Calculated properties

lanthanum aluminum germanide La2Al2Ge (Cmcm) / r²SCAN / free-carrier plasma frequency 2.60 eV / square root of the mean-square Fermi velocity 4.08 ×10⁵ m/s / product of electrical resistivity ρ and carrier mean free path λ 31.2 ×10⁻¹⁶ Ω m² / ħω_p,min 1.60 eV / largest principal value of ω_p 3.66 eV / ρλ along the most favorable axis 15.9 ×10⁻¹⁶ Ω m²
calcium palladium silicide Ca3PdSi3 (C2/m) / r²SCAN / free-carrier plasma frequency 2.72 eV / square root of the mean-square Fermi velocity 4.44 ×10⁵ m/s / product of electrical resistivity ρ and carrier mean free path λ 30.6 ×10⁻¹⁶ Ω m² / ħω_p,min 1.81 eV / largest principal value of ω_p 3.66 eV / ρλ along the most favorable axis 18.1 ×10⁻¹⁶ Ω m²
scandium copper boride ScCuB (Cmcm) / r²SCAN / free-carrier plasma frequency 4.13 eV / square root of the mean-square Fermi velocity 5.15 ×10⁵ m/s / product of electrical resistivity ρ and carrier mean free path λ 16.0 ×10⁻¹⁶ Ω m² / ħω_p,min 1.88 eV / largest principal value of ω_p 5.07 eV / ρλ along the most favorable axis 11.2 ×10⁻¹⁶ Ω m²
intermetallic Ca4AlSn3 (I4/mcm) / r²SCAN / free-carrier plasma frequency 2.43 eV / square root of the mean-square Fermi velocity 7.47 ×10⁵ m/s / product of electrical resistivity ρ and carrier mean free path λ 71.6 ×10⁻¹⁶ Ω m² / ħω_p,min 1.24 eV / largest principal value of ω_p 3.82 eV / ρλ along the most favorable axis 36.6 ×10⁻¹⁶ Ω m²
intermetallic Sr8PdPt2 (C2/m) / r²SCAN / free-carrier plasma frequency 2.10 eV / square root of the mean-square Fermi velocity 3.69 ×10⁵ m/s / product of electrical resistivity ρ and carrier mean free path λ 43.0 ×10⁻¹⁶ Ω m² / ħω_p,min 1.98 eV / largest principal value of ω_p 2.30 eV / ρλ along the most favorable axis 37.1 ×10⁻¹⁶ Ω m²
intermetallic FePt6Sn (P4/mmm) / r²SCAN / free-carrier plasma frequency 2.99 eV / square root of the mean-square Fermi velocity 3.30 ×10⁵ m/s / product of electrical resistivity ρ and carrier mean free path λ 19.7 ×10⁻¹⁶ Ω m² / ħω_p,min 2.88 eV / largest principal value of ω_p 3.04 eV / ρλ along the most favorable axis 18.9 ×10⁻¹⁶ Ω m²
scandium zirconium nitride ScZr2N3 (Immm) / r²SCAN / free-carrier plasma frequency 6.80 eV / square root of the mean-square Fermi velocity 9.03 ×10⁵ m/s / product of electrical resistivity ρ and carrier mean free path λ 9.96 ×10⁻¹⁶ Ω m² / ħω_p,min 5.87 eV / largest principal value of ω_p 7.31 eV / ρλ along the most favorable axis 8.90 ×10⁻¹⁶ Ω m²
Ti4C2Se (Cmcm) / r²SCAN / free-carrier plasma frequency 2.75 eV / square root of the mean-square Fermi velocity 2.45 ×10⁵ m/s / product of electrical resistivity ρ and carrier mean free path λ 17.3 ×10⁻¹⁶ Ω m² / ħω_p,min 2.27 eV / largest principal value of ω_p 3.34 eV / ρλ along the most favorable axis 11.6 ×10⁻¹⁶ Ω m²
ordered Ba0.5Ca0.5Au (P63/mmc) / r²SCAN / free-carrier plasma frequency 3.29 eV / square root of the mean-square Fermi velocity 5.64 ×10⁵ m/s / product of electrical resistivity ρ and carrier mean free path λ 26.3 ×10⁻¹⁶ Ω m² / ħω_p,min 2.85 eV / largest principal value of ω_p 3.49 eV / ρλ along the most favorable axis 23.4 ×10⁻¹⁶ Ω m²
intermetallic ScIrGa4 (Cmcm) / r²SCAN / free-carrier plasma frequency 4.74 eV / square root of the mean-square Fermi velocity 6.96 ×10⁵ m/s / product of electrical resistivity ρ and carrier mean free path λ 15.8 ×10⁻¹⁶ Ω m² / ħω_p,min 3.51 eV / largest principal value of ω_p 5.85 eV / ρλ along the most favorable axis 10.4 ×10⁻¹⁶ Ω m²
Sc6P5Se (C2/m) / r²SCAN / free-carrier plasma frequency 3.48 eV / square root of the mean-square Fermi velocity 7.13 ×10⁵ m/s / product of electrical resistivity ρ and carrier mean free path λ 29.4 ×10⁻¹⁶ Ω m² / ħω_p,min 3.41 eV / largest principal value of ω_p 3.56 eV / ρλ along the most favorable axis 27.7 ×10⁻¹⁶ Ω m²
zirconium gallium oxide Zr3GaO (Cmcm) / r²SCAN / free-carrier plasma frequency 3.35 eV / square root of the mean-square Fermi velocity 3.86 ×10⁵ m/s / product of electrical resistivity ρ and carrier mean free path λ 18.1 ×10⁻¹⁶ Ω m² / ħω_p,min 1.83 eV / largest principal value of ω_p 4.75 eV / ρλ along the most favorable axis 9.52 ×10⁻¹⁶ Ω m²
intermetallic Mg5TiAu6 (Immm) / r²SCAN / free-carrier plasma frequency 4.84 eV / square root of the mean-square Fermi velocity 6.16 ×10⁵ m/s / product of electrical resistivity ρ and carrier mean free path λ 14.1 ×10⁻¹⁶ Ω m² / ħω_p,min 3.84 eV / largest principal value of ω_p 5.74 eV / ρλ along the most favorable axis 10.2 ×10⁻¹⁶ Ω m²
intermetallic Ag7Al (P4/mmm) / r²SCAN / free-carrier plasma frequency 7.79 eV / square root of the mean-square Fermi velocity 12.0 ×10⁵ m/s / product of electrical resistivity ρ and carrier mean free path λ 10.0 ×10⁻¹⁶ Ω m² / ħω_p,min 7.77 eV / largest principal value of ω_p 7.80 eV / ρλ along the most favorable axis 9.79 ×10⁻¹⁶ Ω m²
Na3PdBr6 (R-3) / r2SCAN+rVV10 / free-carrier plasma frequency 0.72 eV / square root of the mean-square Fermi velocity 0.86 ×10⁵ m/s / product of electrical resistivity ρ and carrier mean free path λ 117 ×10⁻¹⁶ Ω m² / ħω_p,min 0.69 eV / largest principal value of ω_p 0.74 eV / ρλ along the most favorable axis 111 ×10⁻¹⁶ Ω m²
CaNi6B4 (P-3m1) / r²SCAN / free-carrier plasma frequency 3.26 eV / square root of the mean-square Fermi velocity 3.07 ×10⁵ m/s / product of electrical resistivity ρ and carrier mean free path λ 14.8 ×10⁻¹⁶ Ω m² / ħω_p,min 3.00 eV / largest principal value of ω_p 3.38 eV / ρλ along the most favorable axis 13.9 ×10⁻¹⁶ Ω m²
Sr3Au2Ge4 (C2/m) / r²SCAN / free-carrier plasma frequency 2.89 eV / square root of the mean-square Fermi velocity 4.78 ×10⁵ m/s / product of electrical resistivity ρ and carrier mean free path λ 29.7 ×10⁻¹⁶ Ω m² / ħω_p,min 1.68 eV / largest principal value of ω_p 3.91 eV / ρλ along the most favorable axis 17.1 ×10⁻¹⁶ Ω m²
intermetallic LaNiIr2Al4 (R-3m) / r²SCAN / free-carrier plasma frequency 4.13 eV / square root of the mean-square Fermi velocity 5.35 ×10⁵ m/s / product of electrical resistivity ρ and carrier mean free path λ 17.8 ×10⁻¹⁶ Ω m² / ħω_p,min 2.48 eV / largest principal value of ω_p 4.75 eV / ρλ along the most favorable axis 14.4 ×10⁻¹⁶ Ω m²
intermetallic Pd6Cu5Sn (Cmmm) / r²SCAN / free-carrier plasma frequency 4.46 eV / square root of the mean-square Fermi velocity 6.74 ×10⁵ m/s / product of electrical resistivity ρ and carrier mean free path λ 18.0 ×10⁻¹⁶ Ω m² / ħω_p,min 4.21 eV / largest principal value of ω_p 4.80 eV / ρλ along the most favorable axis 15.5 ×10⁻¹⁶ Ω m²
Y2ScAgO (P4/mmm) / r²SCAN / free-carrier plasma frequency 2.89 eV / square root of the mean-square Fermi velocity 2.80 ×10⁵ m/s / product of electrical resistivity ρ and carrier mean free path λ 17.6 ×10⁻¹⁶ Ω m² / ħω_p,min 2.59 eV / largest principal value of ω_p 3.03 eV / ρλ along the most favorable axis 16.4 ×10⁻¹⁶ Ω m²
intermetallic YZr2Cu6 (P6/mmm) / r²SCAN / free-carrier plasma frequency 4.22 eV / square root of the mean-square Fermi velocity 4.05 ×10⁵ m/s / product of electrical resistivity ρ and carrier mean free path λ 12.7 ×10⁻¹⁶ Ω m² / ħω_p,min 4.14 eV / largest principal value of ω_p 4.26 eV / ρλ along the most favorable axis 12.1 ×10⁻¹⁶ Ω m²
titanium palladium carbide Ti4PdC2 (Cmcm) / r²SCAN / free-carrier plasma frequency 3.16 eV / square root of the mean-square Fermi velocity 3.13 ×10⁵ m/s / product of electrical resistivity ρ and carrier mean free path λ 16.4 ×10⁻¹⁶ Ω m² / ħω_p,min 1.81 eV / largest principal value of ω_p 4.61 eV / ρλ along the most favorable axis 8.22 ×10⁻¹⁶ Ω m²
La2Ir5B2 (R-3m) / r²SCAN / free-carrier plasma frequency 2.74 eV / square root of the mean-square Fermi velocity 4.00 ×10⁵ m/s / product of electrical resistivity ρ and carrier mean free path λ 28.5 ×10⁻¹⁶ Ω m² / ħω_p,min 2.47 eV / largest principal value of ω_p 3.20 eV / ρλ along the most favorable axis 22.8 ×10⁻¹⁶ Ω m²
intermetallic Sc4MnGa3 (R-3m) / r²SCAN / free-carrier plasma frequency 3.71 eV / square root of the mean-square Fermi velocity 3.83 ×10⁵ m/s / product of electrical resistivity ρ and carrier mean free path λ 16.2 ×10⁻¹⁶ Ω m² / ħω_p,min 3.64 eV / largest principal value of ω_p 3.74 eV / ρλ along the most favorable axis 15.7 ×10⁻¹⁶ Ω m²
nickel palladium germanide NiPdGe (P-62m) / r²SCAN / free-carrier plasma frequency 4.02 eV / square root of the mean-square Fermi velocity 5.61 ×10⁵ m/s / product of electrical resistivity ρ and carrier mean free path λ 17.5 ×10⁻¹⁶ Ω m² / ħω_p,min 3.84 eV / largest principal value of ω_p 4.34 eV / ρλ along the most favorable axis 14.7 ×10⁻¹⁶ Ω m²
Cu2InSeS2 (Cc) / r²SCAN / free-carrier plasma frequency 2.55 eV / square root of the mean-square Fermi velocity 3.33 ×10⁵ m/s / product of electrical resistivity ρ and carrier mean free path λ 26.9 ×10⁻¹⁶ Ω m² / ħω_p,min 2.22 eV / largest principal value of ω_p 3.01 eV / ρλ along the most favorable axis 19.5 ×10⁻¹⁶ Ω m²
intermetallic HfCuGa2 (Cmcm) / r²SCAN / free-carrier plasma frequency 3.85 eV / square root of the mean-square Fermi velocity 4.59 ×10⁵ m/s / product of electrical resistivity ρ and carrier mean free path λ 16.3 ×10⁻¹⁶ Ω m² / ħω_p,min 3.61 eV / largest principal value of ω_p 3.99 eV / ρλ along the most favorable axis 15.5 ×10⁻¹⁶ Ω m²
intermetallic MnFeCo6 (Amm2) / r²SCAN / free-carrier plasma frequency 6.56 eV / square root of the mean-square Fermi velocity 5.25 ×10⁵ m/s / product of electrical resistivity ρ and carrier mean free path λ 7.84 ×10⁻¹⁶ Ω m² / ħω_p,min 6.31 eV / largest principal value of ω_p 6.72 eV / ρλ along the most favorable axis 7.23 ×10⁻¹⁶ Ω m²
intermetallic Nb2Rh3Ir3 (Pmmm) / r²SCAN / free-carrier plasma frequency 5.47 eV / square root of the mean-square Fermi velocity 6.66 ×10⁵ m/s / product of electrical resistivity ρ and carrier mean free path λ 11.6 ×10⁻¹⁶ Ω m² / ħω_p,min 5.13 eV / largest principal value of ω_p 5.68 eV / ρλ along the most favorable axis 10.7 ×10⁻¹⁶ Ω m²
lithium cerium protactinium sulfide LiCe3Pa3S8 (R-3m) / r²SCAN / free-carrier plasma frequency 2.81 eV / square root of the mean-square Fermi velocity 4.63 ×10⁵ m/s / ħω_p,min 2.79 eV / largest principal value of ω_p 2.86 eV
hafnium vanadium ruthenium boride Hf2VRu5B2 (P4/mbm) / r²SCAN / free-carrier plasma frequency 2.68 eV / square root of the mean-square Fermi velocity 3.32 ×10⁵ m/s / product of electrical resistivity ρ and carrier mean free path λ 24.5 ×10⁻¹⁶ Ω m² / ħω_p,min 2.58 eV / largest principal value of ω_p 2.87 eV / ρλ along the most favorable axis 20.3 ×10⁻¹⁶ Ω m²
PbV6O11 (C2/m) / r2SCAN+U / free-carrier plasma frequency 0.35 eV / square root of the mean-square Fermi velocity 0.95 ×10⁵ m/s / product of electrical resistivity ρ and carrier mean free path λ 412 ×10⁻¹⁶ Ω m² / ħω_p,min 0.04 eV / largest principal value of ω_p 0.58 eV / ρλ along the most favorable axis 154 ×10⁻¹⁶ Ω m²